Calculated properties

Q: What does TPSS give for InZnScY (F-43m, No. 216)?
A: The N(E) within ~0.2 eV of EF is 0.771 states/eV per atom and the ⟨vF⟩ is 2.861 10⁵ m/s.